Within PBE0, Br1 F2 La2 Sb1 (P4mm) is found to have a calculated energy band gap of 1.3 eV.